When the 189Os Mössbauer spectrum of Cs1 Ir1 Os1 P2 in #119 is calculated with r2SCAN meta-GGA, the isomer shift against a source of ¹⁸⁹Ir (Os) is 0.42 mm/s. When the 189Os Mössbauer spectrum of TlOsOCl4 in C2/m is calculated with r²SCAN+rVV10, the isomer shift against a source of ¹⁸⁹Ir (Os) is 0.22 mm/s.